{"compound": "Ag2Ga2TeS3", "space_group": "C2, #5", "method": "DFT (r2SCAN)", "conventional cell volume [Å³]": 376.6, "number of formula units Z": 2}
{"compound": "HfPd8 intermetallic", "space_group": "I4/mmm, #139", "method": "mBEEF", "volume of the conventional unit cell [Å³]": 271.3, "number of atoms in the cell": 18}
{"compound": "Pt3Ge (platinum germanide)", "space_group": "I4/mcm, #140", "method": "DFT (r2SCAN)", "unit cell volume (Z = 8) [Å³]": 506.2}
{"compound": "LuAu4In intermetallic", "space_group": "Cmmm, #65", "method": "PET-OMat-S (machine-learned potential)", "unit-cell volume (12 atoms) [Å³]": 236.0}
{"compound": "PbCrO3", "space_group": "Pm-3m", "method": "DFT (r2SCAN)", "remark": "not the ground state", "cell volume (5 atoms) [Å³]": 57.29}
{"compound": "LiBaP (lithium barium phosphide)", "space_group": "P-6m2, #187", "method": "DFT-PBEsol", "conventional cell volume [Å³]": 73.17, "number of formula units Z": 1, "volume per atom [Å³]": 24.39}
{"compound": "TiSi2O6", "space_group": "C2, #5", "method": "DFT (LDA)", "unit cell volume (Z = 2) [Å³]": 228.4}
{"compound": "GaPSiTe", "space_group": "P3m1", "method": "r2SCAN+rVV10", "volume of the conventional unit cell (Z = 1) [Å³]": 99.93}